alpha-gallium telluride, on the r2SCAN+rVV10 structure
functional: r2SCAN+rVV10 with independent particles and HSE06's gap, where absorption reaches 1 per μm
theoretical optical band gap: 1.98 eV
experimental value: band gap 1.66 eV (298 K)

Cs$_{2}$In$_{2}$(Te$_{4}$O$_{10}$)(TeO$_{3}$)$_{2}$ (P$\bar{1}$), on the r2SCAN structure
functional: r2SCAN with independent particles and HSE06's gap, where absorption reaches 1 per μm
remark: by direct transitions alone, 0.08 eV above the indirect gap
theoretical optical band gap: 4.44 eV

gamma-copper(I) iodide (F$\bar{4}$3m), on the r2SCAN+rVV10 structure
functional: r2SCAN+rVV10 with independent particles and HSE06's gap, where absorption reaches 1 per μm
theoretical optical band gap: 2.74 eV
experimental value: band gap 3.0 eV